DFT results

monoclinic C₈H₁₁ClCoN₃O₅P (#12) / r2SCAN+rVV10 / in-plane hole effective mass: 15 m₀ / valence band DOS mass: 8.5 m₀ / effective DOS Nv (T = 300 K): 6.2e+20 cm⁻³ / E(VB) − E(VB−1) in the spin channel of the valence-band maximum: 0.00 eV / energy spacing ΔE between the α- and β-spin valence-band tops: 0.27 eV